rhombohedral In2O3, +0.75% biaxial strain in the (11-20) plane; r²SCAN; relative change in the (11-20) interplanar spacing -0.698 %
wurtzite CdSe (space group No. 186), -0.5% biaxial strain in the (11-20) plane; r²SCAN; relative change in the (11-20) interplanar spacing 0.570 %
Ga4Al4Sb5As3 (space group P3m1), -0.75% biaxial strain in the (11-20) plane; r²SCAN; relative change in the (11-20) interplanar spacing 0.488 %